Computed values

When orthorhombic EuK$_2$F$_6$ (space group Immm, #71) is calculated with DFT (r2SCAN), the electron mass (along a) is 8.6 m_e.

We ran DFT (r2SCAN) on LiHfSbS4 (space group Imma) and found that its electron mass (along a) is 0.29 m_e, its electron mass (along b) is 1.0 m_e and its electron mass (along c) is 26 m_e.

We ran DFT (r2SCAN) on RhNbO4 (space group P2/c) and found that its electron mass (at 2° from [10−1]) is 0.76 m_e, its electron mass (along b) is 0.93 m_e and its electron mass (at 9° from [101]) is 1.5 m_e.

When SnH6C2OSF2 (space group P-1) is calculated with r2SCAN+rVV10, the electron mass (at 6° from a) is 0.96 m_e, the electron mass (at 10° from the normal to the ac plane) is 1.6 m_e and the electron mass (at 7° from the normal to the ab plane) is 5.9 m_e.

We ran r2SCAN+U on trigonal SnFeSbO$_6$ (space group P$\bar{3}$1c, #163) and found that its electron mass (in the ab plane) is 5.6 m_e.

We ran DFT (r2SCAN) on monoclinic BeHgCsF$_6$ (space group C2, #5) and found that its electron mass (along a) is 13 m_e and its electron mass (along c) is 33 m_e.

We ran r2SCAN+rVV10 on rhombohedral ErLiCs$_2$Br$_6$ (space group R$\bar{3}$m, #166) and found that its electron mass (in the ab plane) is 1.5 m_e and its electron mass (along c) is 5.3 m_e.

We ran r2SCAN+rVV10 on orthorhombic ZnTmCsTe$_3$ (space group Cmcm, #63) and found that its electron mass (along a) is 0.20 m_e, its electron mass (along c) is 1.0 m_e and its electron mass (along b) is 8.4 m_e.

We ran r2SCAN+U on monoclinic vanadium(III) oxyfluoride (space group P2$_1$/c, #14) and found that its electron mass (at 6° from c) is 6.1 m_e, its electron mass (along b) is 7.5 m_e and its electron mass (at 6° from the normal to the bc plane) is 42 m_e.

We ran DFT (r2SCAN) on monoclinic Bi$_3$Ni$_3$TaMg$_2$ (space group Cc, #9) and found that its electron mass (at 13° from c) is 0.50 m_e, its electron mass (at 13° from the normal to the bc plane) is 0.93 m_e and its electron mass (along b) is 0.98 m_e.

When orthorhombic PdCdCsF$_5$ (space group Imma, #74) is calculated with DFT (r2SCAN), the electron mass (along c) is 1.4 m_e, the electron mass (along b) is 2.1 m_e and the electron mass (along a) is 28 m_e.

When monoclinic TcAcSrN$_4$ (space group P2$_1$/m, #11) is calculated with DFT (r2SCAN), the electron mass (along b) is 0.93 m_e, the electron mass (along c) is 1.1 m_e and the electron mass (normal to the bc plane) is 4.5 m_e.

We ran r2SCAN+rVV10 on monoclinic AcLaNa$_2$Se$_4$ (space group P2/m, #10) and found that its electron mass (at 4° from [10−1]) is 0.53 m_e, its electron mass (along b) is 0.67 m_e and its electron mass (at 7° from [101]) is 0.70 m_e.

We ran DFT (r2SCAN) on monoclinic SnPtSr$_2$O$_6$ (space group P2$_1$/c, #14) and found that its electron mass (along b) is 0.91 m_e, its electron mass (at 12° from the normal to the ab plane) is 1.0 m_e and its electron mass (at 12° from a) is 1.1 m_e.

We ran r2SCAN+rVV10 on orthorhombic Ba$_3$GeO (space group Imma, #74) and found that its electron mass (along b) is 0.23 m_e, its electron mass (along a) is 0.44 m_e and its electron mass (along c) is 0.55 m_e.

When triclinic C$_2$H$_{16}$N$_2$Na$_4$O$_{16}$P$_4$Zn (space group P$\bar{1}$, #2) is calculated with r2SCAN+rVV10, the electron mass (at 2° from [1−11]) is 0.54 m_e, the electron mass (at 23° from [110]) is 0.56 m_e and the electron mass (at 26° from [1−1−1]) is 0.78 m_e.

We ran r2SCAN+rVV10 on tetragonal CeCs$_2$S$_2$Br$_2$ (space group I4/mmm, #139) and found that its electron mass (in the ab plane) is 45 m_e.

When monoclinic VSbO$_2$Br (space group P2$_1$/m, #11) is calculated with r2SCAN+U, the electron mass (along b) is 0.72 m_e, the electron mass (at 15° from [10−1]) is 1.1 m_e and the electron mass (along [101]) is 3.6 m_e.

When EuHfS3 (space group Pnma) is calculated with DFT (r2SCAN), the electron mass (along b) is 0.49 m_e, the electron mass (along a) is 0.66 m_e and the electron mass (along c) is 0.79 m_e.

When monoclinic Sr$_2$FeP$_3$O$_{12}$ (space group C2/c, #15) is calculated with r2SCAN+U, the electron mass (at 13° from the normal to the ab plane) is 16 m_e and the electron mass (along b) is 22 m_e.

We ran DFT (r2SCAN) on monoclinic IrCd$_2$Na$_2$O$_6$ (space group C2/m, #12) and found that its electron mass (along a) is 0.71 m_e and its electron mass (along b) is 1.9 m_e.

We ran DFT (r2SCAN) on tetragonal V$_2$GdPrO$_8$ (space group I$\bar{4}$m2, #119) and found that its electron mass (in the ab plane) is 1.3 m_e and its electron mass (along c) is 0.96 m_e.

We ran r2SCAN+rVV10 on orthorhombic C$_2$H$_8$Br$_2$Si$_2$ (space group Pbca, #61) and found that its electron mass (along c) is 0.50 m_e, its electron mass (along b) is 1.1 m_e and its electron mass (along a) is 12 m_e.

We ran DFT (r2SCAN) on monoclinic RhCoRbS$_3$ (space group P2$_1$/m, #11) and found that its electron mass (at 4° from [101]) is 2.1 m_e, its electron mass (along b) is 8.4 m_e and its electron mass (at 3° from [10−1]) is 20 m_e.

We ran r2SCAN+rVV10 on In6Br5Cl (space group Immm) and found that its electron mass (along b) is 0.18 m_e, its electron mass (along c) is 0.18 m_e and its electron mass (along a) is 0.19 m_e.

When hexagonal MoW$_3$Te$_2$Se$_6$ (space group P$\bar{6}$m2, #187) is calculated with r2SCAN+rVV10, the electron mass (in the ab plane) is 0.51 m_e.

We ran r2SCAN+rVV10 on NiV2Se4 (space group P-3m1) and found that its electron mass (in the ab plane) is 1.4 m_e.

When RuMo2Te4 (space group P-1) is calculated with r2SCAN+rVV10, the electron mass (at 22° from [1−1−1]) is 0.62 m_e, the electron mass (at 16° from [01−1]) is 0.66 m_e and the electron mass (at 21° from the normal to the bc plane) is 2.2 m_e.

We ran DFT (r2SCAN) on ivsite (Na$_3$HS$_2$O$_8$) and found that its electron mass (along a) is 0.55 m_e, its electron mass (along b) is 0.57 m_e and its electron mass (normal to the ab plane) is 0.59 m_e.

We ran DFT (r2SCAN) on monoclinic BeBiKF$_6$ (space group P2$_1$/m, #11) and found that its electron mass (along b) is 0.91 m_e, its electron mass (at 5° from a) is 2.9 m_e and its electron mass (at 5° from the normal to the ab plane) is 9.2 m_e.

When tetragonal WTl$_2$OCl$_5$ (space group I4mm, #107) is calculated with r2SCAN+U+rVV10, the electron mass (in the ab plane) is 4.0 m_e and the electron mass (along c) is 2.4 m_e.

We ran r2SCAN+U on triclinic Mn$_2$MgNa$_3$O$_6$ (space group P1, #1) and found that its electron mass (at 15° from [1−10]) is 2.5 m_e and its electron mass (at 15° from [10−1]) is 3.9 m_e.